Simulation summary

Within PBEsol+DMFT, BaIn$_2$PtRh (space group No. 129) is found to have an electronic specific-heat coefficient γ of 5.170 mJ/(mol K²). Within PBEsol+DMFT, CuNi$_2$Sn (space group No. 225) (+1% axial strain in the [110] direction) is found to have an electronic specific-heat coefficient γ of 5.884 mJ/(mol K²). Within PBEsol+DMFT, ZrNbSb (space group I4/mmm) (-1% biaxial strain in the (100) plane) is found to have an electronic specific-heat coefficient γ of 3.801 mJ/(mol K²). Within PBEsol+DMFT, Ga$_5$IrTi$_3$ (space group No. 189) (cell parameters taken from Zr$_3$IrGa$_5$) is found to have an electronic specific-heat coefficient γ of 17.091 mJ/(mol K²). Within PBEsol+DMFT, MgY2Ni2 (space group Immm) (at 1.5 GPa) is found to have an electronic specific-heat coefficient γ of 9.820 mJ/(mol K²). Within PBEsol+DMFT, ZrTiMn4 (space group F-43m) is found to have an electronic specific-heat coefficient γ of 47.796 mJ/(mol K²). Within PBEsol+DMFT, Co$_2$FeTa$_2$V (space group No. 12) is found to have an electronic specific-heat coefficient γ of 19.512 mJ/(mol K²). L12 Al$_3$Ti (space group No. 221) (-0.5% axial strain in the [110] direction) was studied in PBEsol+DMFT, where its electronic specific-heat coefficient γ equals 5.896 mJ/(mol K²). AlGaRu$_2$ (space group No. 225) was studied in PBEsol+DMFT, where its electronic specific-heat coefficient γ equals 9.748 mJ/(mol K²). Within PBEsol+DMFT, Al$_2$CoGa (space group No. 63) is found to have an electronic specific-heat coefficient γ of 4.500 mJ/(mol K²). GaRuSr$_2$ (space group No. 160) ((0001) biaxial strain, ε = -0.75%) was studied in PBEsol+DMFT, where its electronic specific-heat coefficient γ equals 11.256 mJ/(mol K²). Within PBEsol+DMFT, a (100)-oriented surface of Pt$_2$RhZn (space group No. 139) (5.8 Å thick film) is found to have an electronic specific-heat coefficient γ of 13.232 mJ/(mol K²). Nb$_2$Ni (space group No. 12) was studied in PBEsol+DMFT, where its electronic specific-heat coefficient γ equals 6.846 mJ/(mol K²). Within PBEsol+DMFT, the (001) surface of Ni2Cu (space group C2/c) (4.0 Å film) is found to have an electronic specific-heat coefficient γ of 71.49 mJ/(mol K²). O$_4$TiV (space group No. 26) was studied in PBEsol+DMFT, where its electronic specific-heat coefficient γ equals 43.350 mJ/(mol K²). ZrV2S4Se2 (space group P-3m1) was studied in PBEsol+DMFT, where its electronic specific-heat coefficient γ equals 54.135 mJ/(mol K²).